[r2SCAN+U and HSE06] MnIn2HfO6 (R3) (remark: signs depend on the cell's orientation): d11 = -1.9 pC/N, d14 = 5.6 pC/N, d15 = -5.7 pC/N, d22 = -1.1 pC/N, d31 = 0.5 pC/N, d33 = -3.0 pC/N
[HSE06] C₁₉H₁₃BrO₃S (P1̄), Cl_O defect, site 2i at 0.25 0.84 0.4: (+/0) donor level above the valence band = 0.62 eV, (+/0) donor level below the conduction band = 2.90 eV, (0/-) acceptor level above the valence band = 1.48 eV, (0/-) acceptor level below the conduction band = 2.04 eV
[r2SCAN+rVV10 with HSE06 band edges] Sr₂ZnP₂ (Cmc2₁), Zn_P defect, site 4a at 0 0.17 0.72, in the growth that favours it most (remark: further charges may be stable): formation energy (EF = Eg/2) = 1.72 eV
[HSE06] InIrBr₆ (C2): computed band-gap energy = 3.16 eV
[HSE06] CuScTeO₆ (P4₂nm): computed minimum direct band gap = 2.03 eV, computed E_gap with SO coupling = 1.95 eV
[r2SCAN] Ba₂PtAuIn₄ (Amm2): ρλ along the worst axis = 26.2 ×10⁻¹⁶ Ω m²
[r2SCAN+rVV10] Ti₂N(101)–Ce(111) interface: work of separation W_sep = 3.03 J/m², work of adhesion Wad (at most 2γ_metal) = 2.87 J/m², contact angle θ = 0 deg, interface spacing = 1.99 Å
[PBEsol+DMFT] D022 vanadium trialuminide, -1.6% uniaxial strain along [100]: maximum long-time d-shell magnetic moment in the paramagnetic phase = 0.168 μB, maximum instantaneous local moment of a d shell = 1.840 μB, QP mass enhancement = 1.249
[r2SCAN] Ta14WIr (Cmmm): real dielectric function ε1(633 nm) = -2.9, absorptive part ε2 of the complex permittivity for 633 nm light = 18
[r2SCAN] CaV4S8 (Cm): mean atomic volume = 20.6 A^3/atom
[r2SCAN] SnNb₃S₆ (P6₃22): elastic constant C11 = 167 GPa, elastic constant C12 = 44.2 GPa, elastic constant C13 = 21.1 GPa, elastic constant C33 = 96.8 GPa, elastic constant C44 = 29.4 GPa
[r2SCAN] Ba₃Pt₂Ga₉ (Immm): interband contribution to ε2 at 0.5 eV = 52, interband contribution to ε2 at 0.75 eV = 36, interband contribution to ε2 at 1 eV = 31, interband contribution to ε2 at 1.25 eV = 27, interband contribution to ε2 at 1.5 eV = 27, interband contribution to ε2 at 2 eV = 21